Calculated properties

According to r²SCAN, Ti<sub>3</sub>C<sub>2</sub>P (P6<sub>3</sub>/mmc) has an average Bader volume per Ti atom of 8.3 Å^3, an average Bader volume per C atom of 13.2 Å^3 and an average Bader volume per P atom of 19.1 Å^3.

At the r²SCAN level, Mg2Pt3Zn4 (C2/m) shows an average Bader volume per Mg atom of 5.2 Å^3, an average Bader volume per Pt atom of 22.8 Å^3 and an average Bader volume per Zn atom of 13.6 Å^3.

According to r²SCAN, PrCoGa (Pnma) has an average Bader volume per Pr atom of 21.3 Å^3, an average Bader volume per Co atom of 17.5 Å^3 and an average Bader volume per Ga atom of 20.7 Å^3.

At the r²SCAN level, MnPd12Cu6 (R-3) shows an average Bader volume per Mn atom of 10.5 Å^3, an average Bader volume per Pd atom of 15.5 Å^3 and an average Bader volume per Cu atom of 11.4 Å^3.